Compound & Space group & Theory & Result \\
\hline
DyHIBr & R3m & r²SCAN+rVV10 & electron effective mass 0.94 m_e \\
FePt$_4$Pd$_3$ & I4/mmm & MACE-MPA-0 (machine-learned potential) & elastic constant C44 96.57 GPa; Poisson's ratio (Hill average) 0.344; longitudinal speed of sound in a polycrystal 4.462 km/s; transverse speed of sound in a polycrystal 2.175 km/s; elastic Debye temperature 294.1 K \\